First-principles data

Task: estimate the PBE result for triclinic CuWO4 (space group P-1) (remark: in its own antiferromagnetic order).
Answer: magnetic moment per formula unit 0.00 μB

Q: What does r2SCAN+rVV10 give for AlGaTe5 (space group I-4)?
A: The magnetic moment per formula unit is 0.00 μB.

Task: estimate the r2SCAN+rVV10 result for Y4PI5 (space group C2/m).
Answer: magnetic moment per formula unit 0.00 μB

Q: What does WC give for gupeiite (Fe3Si)?
A: The magnetic moment per formula unit is 4.40 μB.

Q: What does r2SCAN+rVV10 give for Cd3HgTe4 (space group P-43m)?
A: The magnetic moment per formula unit is 0.00 μB.

Task: estimate the PBEsol result for covellite CuS.
Answer: magnetic moment per formula unit 0.00 μB

Task: estimate the r²SCAN result for IrCoBaAs2 (space group I-4m2).
Answer: magnetic moment per formula unit 0.00 μB

Task: estimate the r2SCAN+D3 result for Nb2BS2 (space group R-3m).
Answer: magnetic moment per formula unit 0.00 μB

Task: estimate the r2SCAN+rVV10 result for Ti(HPO3)2 (space group P-3m1).
Answer: magnetic moment per formula unit 0.00 μB

Q: What does HSE06 give for hexagonal Pt3U?
A: The magnetic moment per formula unit is 1.73 μB.

Q: What does vdW-DF-cx give for Co2PtNi5 (space group I4/mmm) (remark: another spin order may be lower)?
A: The magnetic moment per formula unit is 7.09 μB.

Q: What does r2SCAN+U give for Ga2Ni4Sr6O17 (space group C2)?
A: The magnetic moment per formula unit is 0.00 μB.